Simulation summary

With r²SCAN + SOC, we obtain for Li$_2$Pd (P6/mmm, hexagonal) (remark: The undoped crystal's own electrons and holes change the coefficient by 10 μV/K or more up to 10²¹ per cm³ at 300 K, up to 10²¹ at 600 K and up to 10²¹ at 900 K, and the second set's often at heavier doping and lower temperature too. Those values, of which some even have their sign reversed, hang on the overlap, and on giving electrons and holes the same relaxation time. HSE06 gives these bands no gap) a thermoelectric power of the undoped crystal at 300 K of -3 μV/K, a thermoelectric power of the undoped crystal at 600 K of -7 μV/K and a thermoelectric power of the undoped crystal at 900 K of -10 μV/K.

Calculations on SrCa2BN3 (P4/mmm) with r²SCAN + SOC (remark: The undoped crystal's own electrons and holes change the coefficient by 10 μV/K or more up to 10¹⁹ per cm³ at 600 K and up to 10¹⁹ at 900 K, and the second set's often at heavier doping and lower temperature too. Those values, of which some even have their sign reversed, hang on the gap, and on giving electrons and holes the same relaxation time. r2SCAN usually makes a gap too narrow. HSE06 gives these bands a gap of 0.87 eV) yield a Seebeck coefficient along a at zero doping and T = 300 K of 16 μV/K, a Seebeck coefficient along a at zero doping and T = 600 K of 39 μV/K, a Seebeck coefficient along a at zero doping and T = 900 K of 45 μV/K, an intrinsic S$_{cc}$(300 K) of -883 μV/K, an intrinsic S$_{cc}$(600 K) of -501 μV/K and an intrinsic S$_{cc}$(900 K) of -377 μV/K.

Calculations on ordered In$_{0.125}$Ga$_{0.875}$Sb (F$\bar{4}$3m, cubic) with r²SCAN + SOC (remark: The undoped crystal's own electrons and holes change the coefficient by 10 μV/K or more up to 10¹⁸ per cm³ at 300 K, up to 10¹⁹ at 600 K and up to 10¹⁹ at 900 K, and the second set's often at heavier doping and lower temperature too. Those values, of which some even have their sign reversed, hang on the gap, and on giving electrons and holes the same relaxation time. r2SCAN usually makes a gap too narrow. HSE06 gives these bands a gap of 0.42 eV) yield a thermoelectric power of the undoped crystal at 300 K of -94 μV/K, a thermoelectric power of the undoped crystal at 600 K of -82 μV/K and a thermoelectric power of the undoped crystal at 900 K of -110 μV/K.

Calculations on As2Te5 (C2/m) with r²SCAN + SOC (remark: The undoped crystal's own electrons and holes change the coefficient by 10 μV/K or more up to 10²⁰ per cm³ at 300 K, up to 10²⁰ at 600 K and up to 10²¹ at 900 K, and the second set's often at heavier doping and lower temperature too. Those values, of which some even have their sign reversed, hang on the overlap, and on giving electrons and holes the same relaxation time. r2SCAN can close a real gap. HSE06 gives these bands no gap) yield a Seebeck coefficient S of the undoped material in its most conductive direction at 300 K of 23 μV/K, a Seebeck coefficient S of the undoped material in its most conductive direction at 600 K of -27 μV/K, a Seebeck coefficient S of the undoped material in its most conductive direction at 900 K of -54 μV/K, an intrinsic Seebeck coefficient along the second most conductive axis at 300 K of 3 μV/K, an intrinsic Seebeck coefficient along the second most conductive axis at 600 K of 13 μV/K and an intrinsic Seebeck coefficient along the second most conductive axis at 900 K of -9 μV/K.

With r²SCAN + SOC, we obtain for 3R-tungsten disulfide (R3m, rhombohedral) (remark: The undoped crystal's own electrons and holes change the coefficient by 10 μV/K or more up to 10¹⁸ per cm³ at 900 K, and the second set's often at heavier doping and lower temperature too. Those values hang on the gap, and on giving electrons and holes the same relaxation time. r2SCAN usually makes a gap too narrow. HSE06 gives these bands a gap of 1.45 eV) a thermoelectric power of the undoped crystal at 600 K of -106 μV/K and a thermoelectric power of the undoped crystal at 900 K of -85 μV/K.

With HSE06 + SOC, we obtain for IrSb2 (P21/c) a Seebeck coefficient S of the undoped material in its most conductive direction at 600 K of 520 μV/K, a Seebeck coefficient S of the undoped material in its most conductive direction at 900 K of 327 μV/K, an intrinsic Seebeck coefficient along the second most conductive axis at 600 K of -371 μV/K, an intrinsic Seebeck coefficient along the second most conductive axis at 900 K of -245 μV/K, an undoped Seebeck coefficient along the third-best conducting direction at 600 K of 495 μV/K and an undoped Seebeck coefficient along the third-best conducting direction at 900 K of 338 μV/K.

With r²SCAN + SOC, we obtain for AgHg2GaS4 (I-42m) (remark: The undoped crystal's own electrons and holes change the coefficient by 10 μV/K or more up to 10¹⁸ per cm³ at 600 K and up to 10¹⁹ at 900 K, and the second set's often at heavier doping and lower temperature too. Those values, of which some even have their sign reversed, hang on the gap, and on giving electrons and holes the same relaxation time. r2SCAN usually makes a gap too narrow. HSE06 gives these bands a gap of 1.20 eV) a Seebeck coefficient along a at zero doping and T = 300 K of -685 μV/K, a Seebeck coefficient along a at zero doping and T = 600 K of -330 μV/K, a Seebeck coefficient along a at zero doping and T = 900 K of -217 μV/K, an intrinsic S$_{cc}$(300 K) of -671 μV/K, an intrinsic S$_{cc}$(600 K) of -335 μV/K and an intrinsic S$_{cc}$(900 K) of -224 μV/K.

With r²SCAN + SOC, we obtain for Cu2HfSeS2 (C2/m) (remark: The undoped crystal's own electrons and holes change the coefficient by 10 μV/K or more up to 10¹⁹ per cm³ at 900 K, and the second set's often at heavier doping and lower temperature too. Those values hang on the gap, and on giving electrons and holes the same relaxation time. r2SCAN usually makes a gap too narrow) a thermoelectric power of the undoped crystal at 600 K of -179 μV/K and a thermoelectric power of the undoped crystal at 900 K of -181 μV/K.

With r²SCAN + SOC, we obtain for SrGa$_2$P$_2$ (R$\bar{3}$m, rhombohedral) (remark: The undoped crystal's own electrons and holes change the coefficient by 10 μV/K or more up to 10¹⁸ per cm³ at 600 K and up to 10¹⁹ at 900 K, and the second set's often at heavier doping and lower temperature too. Those values hang on the gap, and on giving electrons and holes the same relaxation time. r2SCAN usually makes a gap too narrow. HSE06 gives these bands a gap of 0.56 eV) a thermoelectric power of the undoped crystal at 300 K of 129 μV/K, a thermoelectric power of the undoped crystal at 600 K of 31 μV/K and a thermoelectric power of the undoped crystal at 900 K of -1 μV/K.

Calculations on NaTaN$_2$ (R$\bar{3}$m, rhombohedral) with r²SCAN + SOC yield a thermoelectric power of the undoped crystal at 900 K of 118 μV/K.

Calculations on ordered BeGeAs$_{1.5}$P$_{0.5}$ (C2, monoclinic) with HSE06 + SOC yield a thermoelectric power of the undoped crystal at 600 K of 71 μV/K and a thermoelectric power of the undoped crystal at 900 K of 63 μV/K.

Calculations on Sr$_2$Zn$_2$O$_2$TeSe (P3m1, trigonal) with HSE06 + SOC yield a thermoelectric power of the undoped crystal at 900 K of -235 μV/K.

With HSE06 + SOC, we obtain for half-Heusler ZrRhBi a thermoelectric power of the undoped crystal at 600 K of 326 μV/K and a thermoelectric power of the undoped crystal at 900 K of 153 μV/K.

Calculations on germanium telluride (Pnma, orthorhombic) with HSE06 + SOC yield a thermoelectric power of the undoped crystal at 300 K of -105 μV/K, a thermoelectric power of the undoped crystal at 600 K of -75 μV/K and a thermoelectric power of the undoped crystal at 900 K of -72 μV/K.

Calculations on MgHfNi$_2$Bi$_2$ (I$\bar{4}$2d, tetragonal) with r²SCAN + SOC (remark: The undoped crystal's own electrons and holes change the coefficient by 10 μV/K or more up to 10¹⁸ per cm³ at 300 K, up to 10¹⁹ at 600 K and up to 10²⁰ at 900 K, and the second set's often at heavier doping and lower temperature too. Those values hang on the gap, and on giving electrons and holes the same relaxation time. HSE06 gives these bands a gap of 0.26 eV) yield a Seebeck coefficient along a at zero doping and T = 300 K of -8 μV/K, a Seebeck coefficient along a at zero doping and T = 600 K of -2 μV/K, a Seebeck coefficient along a at zero doping and T = 900 K of -3 μV/K, an intrinsic S$_{cc}$(300 K) of 264 μV/K, an intrinsic S$_{cc}$(600 K) of 94 μV/K and an intrinsic S$_{cc}$(900 K) of 73 μV/K.

With HSE06 + SOC, we obtain for LaAs$_2$P$_3$ (P2$_1$/m, monoclinic) an undoped Seebeck coefficient along the third-best conducting direction at 300 K of -84 μV/K, an undoped Seebeck coefficient along the third-best conducting direction at 600 K of -104 μV/K and an undoped Seebeck coefficient along the third-best conducting direction at 900 K of -115 μV/K.

Calculations on rock-salt InN (Fm-3m) with r²SCAN + SOC (remark: The undoped crystal's own electrons and holes change the coefficient by 10 μV/K or more up to 10¹⁹ per cm³ at 600 K and up to 10²⁰ at 900 K, and the second set's often at heavier doping and lower temperature too. Those values, of which some even have their sign reversed, hang on the gap, and on giving electrons and holes the same relaxation time. r2SCAN usually makes a gap too narrow. HSE06 gives these bands a gap of 0.96 eV) yield a thermoelectric power of the undoped crystal at 300 K of -343 μV/K, a thermoelectric power of the undoped crystal at 600 K of -112 μV/K and a thermoelectric power of the undoped crystal at 900 K of -48 μV/K.

Calculations on LiSrAs (Pnma, orthorhombic) with r²SCAN + SOC yield a thermoelectric power of the undoped crystal at 900 K of -75 μV/K.

Calculations on Sb$_2$SeS$_2$ (C2/m, monoclinic) with HSE06 + SOC yield a thermoelectric power of the undoped crystal at 900 K of -243 μV/K.

With HSE06 + SOC, we obtain for body-centered cubic silver phosphate a thermoelectric power of the undoped crystal at 900 K of -646 μV/K.

With r²SCAN + SOC, we obtain for SrInAs (Pnma, orthorhombic) (remark: The undoped crystal's own electrons and holes change the coefficient by 10 μV/K or more up to 10²⁰ per cm³ at 300 K, up to 10²⁰ at 600 K and up to 10²⁰ at 900 K, and the second set's often at heavier doping and lower temperature too. Those values, of which some even have their sign reversed, hang on the overlap, and on giving electrons and holes the same relaxation time. r2SCAN can close a real gap. HSE06 gives these bands no gap) a Seebeck coefficient along a at zero doping and T = 300 K of -42 μV/K, a Seebeck coefficient along a at zero doping and T = 600 K of -68 μV/K, a Seebeck coefficient along a at zero doping and T = 900 K of -78 μV/K, a S$_b$ (undoped, 300 K) of 25 μV/K, a S$_b$ (undoped, 600 K) of 52 μV/K and a S$_b$ (undoped, 900 K) of 66 μV/K.

Calculations on Al$_2$SiO (I$\bar{4}$2d, tetragonal) with HSE06 + SOC yield a thermoelectric power of the undoped crystal at 300 K of 22 μV/K, a thermoelectric power of the undoped crystal at 600 K of 21 μV/K and a thermoelectric power of the undoped crystal at 900 K of 19 μV/K.

Calculations on rock-salt LaP (Fm-3m) with HSE06 + SOC yield a thermoelectric power of the undoped crystal at 300 K of -120 μV/K, a thermoelectric power of the undoped crystal at 600 K of -85 μV/K and a thermoelectric power of the undoped crystal at 900 K of -59 μV/K.

Calculations on ordered In$_{1.5}$Ga$_{0.5}$F$_3$ (Fmmm, orthorhombic) with r²SCAN + SOC (remark: The undoped crystal's own electrons and holes change the coefficient by 10 μV/K or more up to 10¹⁸ per cm³ at 900 K, and the second set's often at heavier doping and lower temperature too. Those values hang on the gap, and on giving electrons and holes the same relaxation time. r2SCAN usually makes a gap too narrow. HSE06 gives these bands a gap of 1.83 eV) yield a Seebeck coefficient along a at zero doping and T = 900 K of -431 μV/K, a S$_b$ (undoped, 900 K) of 501 μV/K and an intrinsic S$_{cc}$(900 K) of -456 μV/K.

With r²SCAN + SOC, we obtain for Ag$_2$CdGeO$_4$ (I$\bar{4}$, tetragonal) (remark: The undoped crystal's own electrons and holes change the coefficient by 10 μV/K or more up to 10²⁰ per cm³ at 300 K, up to 10²⁰ at 600 K and up to 10²¹ at 900 K, and the second set's often at heavier doping and lower temperature too. Those values, of which some even have their sign reversed, hang on the overlap, and on giving electrons and holes the same relaxation time. r2SCAN can close a real gap. HSE06 gives these bands a gap of 0.83 eV) a Seebeck coefficient along a at zero doping and T = 300 K of -5 μV/K, a Seebeck coefficient along a at zero doping and T = 600 K of -25 μV/K, a Seebeck coefficient along a at zero doping and T = 900 K of -43 μV/K, an intrinsic S$_{cc}$(300 K) of -57 μV/K, an intrinsic S$_{cc}$(600 K) of -82 μV/K and an intrinsic S$_{cc}$(900 K) of -93 μV/K.

Calculations on hafnium disulfide (R$\bar{3}$m, rhombohedral) with r²SCAN + SOC (remark: The undoped crystal's own electrons and holes change the coefficient by 10 μV/K or more up to 10¹⁸ per cm³ at 900 K, and the second set's often at heavier doping and lower temperature too. Those values hang on the gap, and on giving electrons and holes the same relaxation time. r2SCAN usually makes a gap too narrow. HSE06 gives these bands a gap of 1.75 eV) yield a thermoelectric power of the undoped crystal at 600 K of -329 μV/K and a thermoelectric power of the undoped crystal at 900 K of -222 μV/K.

With HSE06 + SOC, we obtain for Ge7Si9 (P1) a thermoelectric power of the undoped crystal at 600 K of 4 μV/K and a thermoelectric power of the undoped crystal at 900 K of 22 μV/K.

With HSE06 + SOC, we obtain for Ag$_2$GeTe$_3$ (Cmc2$_1$, orthorhombic) a thermoelectric power of the undoped crystal at 300 K of -461 μV/K, a thermoelectric power of the undoped crystal at 600 K of -188 μV/K and a thermoelectric power of the undoped crystal at 900 K of -39 μV/K.

Calculations on ordered GeTe$_{0.5}$Se$_{0.5}$ (Pm, monoclinic) with r²SCAN + SOC (remark: The undoped crystal's own electrons and holes change the coefficient by 10 μV/K or more up to 10¹⁸ per cm³ at 300 K, up to 10¹⁹ at 600 K and up to 10²⁰ at 900 K, and the second set's often at heavier doping and lower temperature too. Those values hang on the gap, and on giving electrons and holes the same relaxation time. r2SCAN usually makes a gap too narrow. HSE06 gives these bands a gap of 0.11 eV) yield an undoped Seebeck coefficient along the third-best conducting direction at 300 K of 93 μV/K, an undoped Seebeck coefficient along the third-best conducting direction at 600 K of 2 μV/K and an undoped Seebeck coefficient along the third-best conducting direction at 900 K of 9 μV/K.

With r²SCAN + SOC, we obtain for CuGeIrS4 (Imma) (remark: The undoped crystal's own electrons and holes change the coefficient by 10 μV/K or more up to 10¹⁹ per cm³ at 900 K, and the second set's often at heavier doping and lower temperature too. Those values, of which some even have their sign reversed, hang on the gap, and on giving electrons and holes the same relaxation time. r2SCAN usually makes a gap too narrow. HSE06 gives these bands a gap of 1.37 eV) a thermoelectric power of the undoped crystal at 600 K of -201 μV/K and a thermoelectric power of the undoped crystal at 900 K of -218 μV/K.

With r²SCAN + SOC, we obtain for Ag2HgSnSe2S2 (C2) (remark: The undoped crystal's own electrons and holes change the coefficient by 10 μV/K or more up to 10¹⁸ per cm³ at 300 K, up to 10¹⁹ at 600 K and up to 10²⁰ at 900 K, and the second set's often at heavier doping and lower temperature too. Those values, of which some even have their sign reversed, hang on the gap, and on giving electrons and holes the same relaxation time. r2SCAN usually makes a gap too narrow. HSE06 gives these bands a gap of 0.74 eV) a thermoelectric power of the undoped crystal at 300 K of -276 μV/K, a thermoelectric power of the undoped crystal at 600 K of -134 μV/K and a thermoelectric power of the undoped crystal at 900 K of -94 μV/K.

Calculations on zirconium silicon selenide (P4/nmm, tetragonal) with HSE06 + SOC yield a thermoelectric power of the undoped crystal at 600 K of 14 μV/K and a thermoelectric power of the undoped crystal at 900 K of 15 μV/K.